Crystal  Space group  System  Functional  Remark  Result
orthorhombic Sc5In2Te2 (scandium indium telluride)  Cmce, #64  -  r²SCAN  -  nearest neighbours (In–In) 2.88 Å; nearest neighbours (Sc–In) 2.94 Å; nearest neighbours (Sc–Te) 2.98 Å
CsRbMg3SiAs4  P2  -  GGA-PBEsol  -  longitudinal speed of sound in a polycrystal 3.531 km/s; transverse speed of sound in a polycrystal 2.104 km/s; elastic Debye temperature 231.0 K
stannite copper cadmium tin selenide  I-42m, #121  -  r2SCAN with spin–orbit coupling  The undoped crystal's own electrons and holes change the coefficient by 10 μV/K or more up to 10¹⁹ per cm³ at 300 K, up to 10²⁰ at 600 K and up to 10²⁰ at 900 K, and the second set's often at heavier doping and lower temperature too. Those values, of which some even have their sign reversed, hang on the gap, and on giving electrons and holes the same relaxation time. r2SCAN can close a real gap  undoped Seebeck coefficient (a, 300 K) -61 μV/K; undoped Seebeck coefficient (a, 600 K) -46 μV/K; undoped Seebeck coefficient (a, 900 K) -42 μV/K; undoped Seebeck coefficient (c, 300 K) -70 μV/K; undoped Seebeck coefficient (c, 600 K) -62 μV/K; undoped Seebeck coefficient (c, 900 K) -59 μV/K
Ti2Pd3Ag  P4mm  Pt substituting for Ag, 1 in 4  GGA-PBEsol  -  substitution energy -1.33 eV
hexagonal ErAgSi (erbium silver silicide)  P-62m, #189  -  HSE  -  undoped Seebeck coefficient (a, 300 K) -5 μV/K; undoped Seebeck coefficient (a, 600 K) -1 μV/K; undoped Seebeck coefficient (a, 900 K) 8 μV/K; undoped Seebeck coefficient (c, 300 K) -26 μV/K; undoped Seebeck coefficient (c, 600 K) -30 μV/K; undoped Seebeck coefficient (c, 900 K) -27 μV/K
Bi4(P2Se6)3  P-1  I on Se's site, site 2i at 0.39 0.83 0.93, in the growth that favours it most  r2SCAN+rVV10 with HSE06 band edges  further charges may be stable  formation energy with Fermi level at valence band top (charge +1) 0.25 eV; formation energy with Fermi level at valence band top (charge -1) 3.05 eV
monoclinic Na3Cd2AsO6  C2/m, #12  Li_Cd  r2SCAN with HSE06 band edges  further charges may be stable  emission width at 300 K (electron capture at charge 0) 0.63 eV
triclinic C10H16Br3HgN  P-1, #2  -  r2SCAN+rVV10  -  nearest neighbours (H–C) 1.08 Å; nearest neighbours (C–C) 1.39 Å; nearest neighbours (N–C) 1.49 Å; nearest neighbours (Hg–Br) 2.53 Å
monoclinic BaP3 (barium phosphide)  P2_1/c, #14  at 300 K  r2SCAN+rVV10  -  lattice thermal conductivity 1.8 W/(m K); isotopically pure lattice thermal conductivity 1.8 W/(m K); lattice thermal conductivity in 100 nm grains 1.3 W/(m K); lattice thermal diffusivity 1.2 mm²/s; isochoric heat capacity 1.47 MJ/(m³ K); heat capacity weighted anharmonic linewidth percent of frequency 1.9
tetragonal MgZnPb2As4 (magnesium zinc lead arsenide)  I-4, #82  +2.4% uniaxial strain along [100]  GGA-PBEsol  -  lowest optical phonon at the zone centre (negative if imaginary) 42.90 cm⁻¹
cubic thallium dodecahydro-closo-dodecaborate (Tl2B12H12)  Fm-3, #202  -  r²SCAN  -  calculated band gap 4.82 eV
Pnma SrH2(001) on Cmcm CaPtO3(010)  -  -  r2SCAN+rVV10  -  work of separation 2.61 J/m²; shortest distance across 1.57 Å; interface dipole -2.48 eV
orthorhombic MgV3Si2O8 (201) surface  Cmcm, #63  -  r2SCAN+U  -  surface energy 1.68 J/m2
orthorhombic BaLaAuS3 (barium lanthanum gold sulfide)  Cmcm, #63  p-type carriers  r2SCAN with spin–orbit coupling  -  highest power factor over relaxation time (300 K) 5.7 ×10¹⁰ W/(m K² s); highest power factor over relaxation time (600 K) 17 ×10¹⁰ W/(m K² s); highest power factor over relaxation time (900 K) 26 ×10¹⁰ W/(m K² s)
orthorhombic intermetallic HfNb2  Cmcm, #63  on the lattice of TiNb2  HISS  -  density of states within about 0.2 eV of the Fermi level 0.798 states/eV per atom
hexagonal CSi3  P-6m2, #187  +1.5% biaxial strain in the (0001) plane  r²SCAN  -  lowest optical phonon at the zone centre (negative if imaginary) 92.99 cm⁻¹
orthorhombic intermetallic RhAg2Au6  Immm, #71  -  PET-OMat-S (machine-learned potential)  -  transverse speed of sound in a polycrystal 1.267 km/s; elastic Debye temperature 164.9 K
monoclinic intermetallic BaAg2Zn3  C2/m, #12  -  r²SCAN  -  calculated band gap 0.00 eV
cubic WMn2Si (tungsten manganese silicide)  Fm-3m, #225  (110) face, 10.1 Å film  r²SCAN  -  density of states within about 0.2 eV of the Fermi level 0.315 states/eV per atom; spin polarisation near the Fermi level -56.07 %; largest spin moment on one atom 2.569 μB
rhombohedral intermetallic Sr2NiRuZn6  R-3m, #166  -  r²SCAN  -  interband ε2 (0.5 eV) 47; interband ε2 (0.75 eV) 48; interband ε2 (1 eV) 24; interband ε2 (1.25 eV) 19; interband ε2 (1.5 eV) 16; interband ε2 (2 eV) 13
Ge2Te2Se  Cmc21  -  r2SCAN+rVV10  has imaginary modes; without LO-TO splitting  highest zone-center phonon 193 cm-1
hexagonal Y3AuNiCuAl3  P-6, #174  -  r²SCAN  -  resistivity from phonons at 300 K (in the basal plane) 39.54 μΩ cm; resistivity from phonons at 300 K (along c) 27.09 μΩ cm; electron-phonon coupling constant λ 0.424; electrons' mean free path at 300 K 4.783 nm
monoclinic lanthanum magnesium titanate (La2MgTiO6)  P2_1/c, #14  (10-1) face, terminated by O over O and O, from the bulk band edges  HSE  -  surface ionization energy 7.01 eV
AlPSe2S2  P222  -  r2SCAN and r2SCAN+rVV10  signs depend on the cell's orientation  Pockels coefficient (r52) 0.64 pm/V; Pockels coefficient (r41) 0.45 pm/V; Pockels coefficient (r63) 0.30 pm/V